Simulation summary

formula & symmetry & system & method & result & expt. \\
\hline
HfTi$_3$Mn$_8$ & P3m1 & - & r2SCAN & hull distance 0.0 meV/atom; cohesive energy per atom 4.00 eV atom⁻¹; density of states at the Fermi energy 0.54 per eV per atom; unrenormalized Sommerfeld coefficient γ$_0$ 15.1 mJ/(mol K²); ρ 7.20 g/cc; DFT+SOC formation energy -0.148 eV atom⁻¹ & - \\
LaInS$_3$ & Pnma & element: In & r2SCAN+rVV10, harmonic & r2SCAN ratio of the top to the bottom of the first phonon gap (1 if gapless) 1; r2SCAN-calculated energy of zero-point motion 33.6 meV/atom; harmonic vibrational entropy at 298 K from r2SCAN 162.0 J/(mol K); In phonon band center from r2SCAN 122 1/cm; ⟨F⟩_In (r²SCAN) 129 N/m; r2SCAN rms vibrational amplitude of In per Cartesian direction at 0 K 0.0388 Å & - \\
HfTiGe & P4/nmm & - & PBEsol+DMFT & γ 6.849 mJ/(mol K²) & - \\
LaGaSi$_2$ & P$\bar{3}$m1 & - & r2SCAN & hull distance 94 meV/atom; cohesive energy per atom 4.54 eV atom⁻¹; density of states at the Fermi energy 0.38 per eV per atom; unrenormalized Sommerfeld coefficient γ$_0$ 3.60 mJ/(mol K²); ρ 5.08 g/cc & - \\
HfMnRh$_4$Zn$_2$ & P4/mmm & - & r2SCAN & hull distance 0.0 meV/atom; cohesive energy per atom 4.99 eV atom⁻¹; density of states at the Fermi energy 0.46 per eV per atom; unrenormalized Sommerfeld coefficient γ$_0$ 8.56 mJ/(mol K²); ρ 11.24 g/cc; DFT+SOC formation energy -0.698 eV atom⁻¹ & - \\
magnesium ditantalate (MgTa2O6) & P4$_2$/mnm & - & r2SCAN, harmonic & r2SCAN ratio of the top to the bottom of the first phonon gap (1 if gapless) 1.05; r2SCAN-calculated energy of zero-point motion 70.7 meV/atom; harmonic vibrational entropy at 298 K from r2SCAN 166.5 J/(mol K) & - \\
InGaV2O8 & C2/m & - & PBEsol & average high-frequency dielectric constant 4.297; average linear thermal expansion coefficient at 300 K 5.562 ppm/K; heat-capacity-weighted average of the mode Grüneisen parameters at 300 K 0.589; heat capacity C$_p$ at 300 K 220.7 J/(mol K); 298.15 K entropy 221.4 J/(mol K); static refractive index n(0) averaged over directions 2.073 & - \\
MnAl$_2$ & P4/mmm & - & PBEsol+DMFT & γ 21.744 mJ/(mol K²) & - \\
Cs2PtC2 & P-3m1 & - & r2SCAN & C$_V$,m at 50 K 58.0 J/(mol K); C$_V$,m at 100 K 76.5 J/(mol K); C$_V$,m at 200 K 95.0 J/(mol K); C$_V$,m at 298 K 104.0 J/(mol K); C$_V$,m at 600 K 114.5 J/(mol K); C$_V$,m at 1000 K 120.0 J/(mol K) & - \\
PtRh & Pmmn & - & PET-OMAD-S (machine-learned potential) & lowest optical phonon frequency at Γ (imaginary shown as negative) 103.0 1/cm; average linear thermal expansion coefficient at 300 K 8.932 ppm/K; heat-capacity-weighted average of the mode Grüneisen parameters at 300 K 2.682; heat capacity C$_p$ at 300 K 48.58 J/(mol K); 298.15 K entropy 68.54 J/(mol K) & - \\
NdCrS3 & Pnma & - & r2SCAN & C$_V$,m at 50 K 22.0 J/(mol K); C$_V$,m at 100 K 61.0 J/(mol K); C$_V$,m at 200 K 100.0 J/(mol K); C$_V$,m at 298 K 112.5 J/(mol K); C$_V$,m at 600 K 121.5 J/(mol K); C$_V$,m at 1000 K 123.5 J/(mol K) & - \\
Ba3ZnON2 & P4/mmm & - & self-consistent phonons (a learned potential corrected by r2SCAN, on DFT's structure as the potential relaxed it when warm) & minimum T with no imaginary phonon modes (SCPH + r²SCAN-corrected MLIP) 0.0 K; degree of anharmonicity σ at 600 K from SCPH with a machine-learned potential corrected to r2SCAN, neglecting zero-point vibrations 0.37; static frequency of the softest cell-doubling mode at 600 K (SCPH, r2SCAN-corrected potential) 26 1/cm; lowest static optical phonon frequency at Γ (SCPH, r²SCAN-corrected potential, 600 K) 60 1/cm; static ω$_{min}$ in the supercell (SCPH, r2SCAN-corrected ML potential, T = 600 K) 26 1/cm; SCPH vibrational entropy S$_{vib}$ at 600 K (r2SCAN-corrected potential) 352.1 J/(mol K) & - \\
Zr2Cu5Zn5 & Pmmm & - & r2SCAN & hull distance 4 meV/atom; cohesive energy per atom 3.41 eV atom⁻¹; density of states at the Fermi energy 0.33 per eV per atom; unrenormalized Sommerfeld coefficient γ$_0$ 9.2 mJ/(mol K²); ρ 7.98 g/cc & - \\
PaIrSi2 & Cmcm & - & r2SCAN & hull distance 0.0 meV/atom; cohesive energy per atom 6.61 eV atom⁻¹; density of states at the Fermi energy 0.68 per eV per atom; unrenormalized Sommerfeld coefficient γ$_0$ 6.40 mJ/(mol K²); ρ 11.27 g/cc; DFT+SOC formation energy -0.920 eV atom⁻¹ & - \\
Sc$_2$Mg$_2$AgAu$_2$Zn & P$\bar{4}$m2 & - & r2SCAN & hull distance 3 meV/atom; cohesive energy per atom 3.39 eV atom⁻¹; density of states at the Fermi energy 0.53 per eV per atom; unrenormalized Sommerfeld coefficient γ$_0$ 10.00 mJ/(mol K²); ρ 8.04 g/cc; DFT+SOC formation energy -0.572 eV atom⁻¹ & - \\
Ni$_3$Zn & P4/mmm & - & PBEsol+DMFT & γ 29.840 mJ/(mol K²) & - \\
ZrFe$_4$Al$_8$ & I4/mmm & - & r2SCAN & vib. entropy (50 K) 9 J/(mol K); vib. entropy (100 K) 60 J/(mol K); vib. entropy (200 K) 190 J/(mol K); vib. entropy (298 K) 295 J/(mol K); vib. entropy (600 K) 506 J/(mol K); vib. entropy (1000 K) 667 J/(mol K) & - \\
Mo$_8$Fe & I4/mmm & - & r2SCAN & hull distance 71 meV/atom; cohesive energy per atom 5.45 eV atom⁻¹; density of states at the Fermi energy 0.51 per eV per atom; unrenormalized Sommerfeld coefficient γ$_0$ 10.80 mJ/(mol K²); ρ 9.93 g/cc & - \\
GaB$_2$N$_2$P & I$\bar{4}$m2 & - & PET-OMAD-S (machine-learned potential) & 298.15 K entropy 68.22 J/(mol K) & - \\
MoAl & Pmma & - & PBEsol+DMFT & γ 2.920 mJ/(mol K²) & - \\
Sc$_3$TeSe$_2$ & Immm & - & r2SCAN & hull distance 89 meV/atom; cohesive energy per atom 4.83 eV atom⁻¹; density of states at the Fermi energy 0.64 per eV per atom; unrenormalized Sommerfeld coefficient γ$_0$ 9.06 mJ/(mol K²); ρ 5.26 g/cc; DFT+SOC formation energy -1.592 eV atom⁻¹ & - \\
LaRh$_4$In & F$\bar{4}$3m & - & r2SCAN & hull distance 95 meV/atom; cohesive energy per atom 5.13 eV atom⁻¹; density of states at the Fermi energy 1.13 per eV per atom; unrenormalized Sommerfeld coefficient γ$_0$ 16.02 mJ/(mol K²); ρ 10.33 g/cc & - \\
Sr$_6$Pd$_2$Pt & Pnnm & - & r2SCAN & hull distance 40 meV/atom; cohesive energy per atom 3.25 eV atom⁻¹; density of states at the Fermi energy 0.40 per eV per atom; unrenormalized Sommerfeld coefficient γ$_0$ 8.37 mJ/(mol K²); ρ 4.44 g/cc; DFT+SOC formation energy -0.492 eV atom⁻¹ & - \\
diarsenic triselenide (As2Se3) & C2/m & - & r2SCAN+rVV10 & C$_V$,m at 50 K 49.5 J/(mol K); C$_V$,m at 100 K 90.5 J/(mol K); C$_V$,m at 200 K 114.0 J/(mol K); C$_V$,m at 298 K 119.5 J/(mol K); C$_V$,m at 600 K 123.5 J/(mol K); C$_V$,m at 1000 K 124.5 J/(mol K) & As2Se3 (amorphous): heat capacity = 121.6 J/(mol K) \\